First-principles data

According to r2SCAN, LaTh5N6 (C2/m) has a Fermi-level density of states g(EF) in the presence of SOC of 0.42 per eV per atom.